Simulation summary

1. amorphous Si0.8Dy0.2O1.9 on 4H-SiC: DFT-r2SCAN (remark: a learned potential made the glass) insulator density 3.296 g/cm³, insulator's optical permittivity 2.390
2. amorphous B0.9Ga0.1O1.5 on GaN: DFT-r2SCAN (remark: a learned potential made the glass) insulator density 1.843 g/cm³, insulator's optical permittivity 2.046
3. amorphous P0.6Ho0.4O2.1 on GaN: DFT-r2SCAN (remark: a learned potential made the glass) insulator density 4.431 g/cm³, insulator's optical permittivity 2.583
4. amorphous Al0.6Sr0.4O1.3 on GaN: DFT-r2SCAN (remark: a learned potential made the glass) insulator density 3.49 g/cm³, insulator's optical permittivity 2.75
5. amorphous Ga0.9Zr0.1O1.55 on single-layer WS2: DFT-r2SCAN (remark: a learned potential made the glass; this method failed its lab check) insulator density 5.057 g/cm³, insulator's optical permittivity 3.526
6. amorphous Al0.5Ta0.5O1.71N0.19 on single-layer MoSe2: DFT-r2SCAN (remark: a learned potential made the glass; this method failed its lab check) insulator density 5.734 g/cm³, insulator's optical permittivity 3.684
7. amorphous Ca0.5Ta0.5O1.5N0.17 on 4H-SiC: DFT-r2SCAN (remark: a learned potential made the glass) insulator density 5.54 g/cm³, insulator's optical permittivity 3.56
8. amorphous Hf0.7Ge0.3O2 on 4H-SiC: DFT-r2SCAN (remark: a learned potential made the glass) insulator density 7.316 g/cm³, insulator's optical permittivity 3.675
9. amorphous Hf0.7Ti0.3O2 on 4H-SiC: DFT-r2SCAN (remark: a learned potential made the glass) insulator density 7.440 g/cm³, insulator's optical permittivity 4.368
10. amorphous Y0.7Hf0.3O1.65 on 4H-SiC: DFT-r2SCAN (remark: a learned potential made the glass) insulator density 6.250 g/cm³, insulator's optical permittivity 3.894
11. amorphous La0.5Y0.5O0.91N0.39 on GaN: DFT-r2SCAN (remark: a learned potential made the glass) insulator density 5.475 g/cm³, insulator's optical permittivity 4.815
12. amorphous AlGaO3 on GaAs: DFT-r2SCAN (remark: a learned potential made the glass; this method failed its lab check) insulator density 3.887 g/cm³, insulator's optical permittivity 2.937
13. amorphous In0.7La0.3O1.5 on 4H-SiC: DFT-r2SCAN (remark: a learned potential made the glass) insulator density 6.432 g/cm³, insulator's optical permittivity 4.267